First-principles data

formula  symmetry  theory  width of the clear window above the lowest plasmon [eV]  width of the hyperbolic range of photon energy [eV]  chroma C*  lightness L*  redness a*  yellowness b*
Na3W2O7  P42/mnm, tetragonal  r²SCAN+rVV10  2.10  0.75  13  32  1  -13